Simulation summary

According to r²SCAN+rVV10, niobium dioxyfluoride (space group P4/mmm) has a crystal density of 3.96 g/cm³ and an E_coh per atom of 6.29 eV/atom. Experimentally, NbO2F (cubic, Pm-3m) has a density of 4 g/cm³ (298 K).
According to r²SCAN, Rb2Fe2O3Se (space group R32) has a crystal density of 4.00 g/cm³, a decomposition energy ΔE_d (compound minus competing phases) of 7 meV atom⁻¹ and an E_coh per atom of 4.30 eV/atom.
According to r²SCAN+D4, Br7NP2 (space group Amm2) has a crystal density of 3.01 g/cm³ and a decomposition energy ΔE_d (compound minus competing phases) of 56 meV atom⁻¹.
At the r²SCAN level, Fe2IrSi (space group R-3m) shows a crystal density of 11.32 g/cm³, a decomposition energy ΔE_d (compound minus competing phases) of 26 meV atom⁻¹, an E_coh per atom of 5.65 eV/atom and a density of states at the Fermi energy of 0.51 per eV per atom.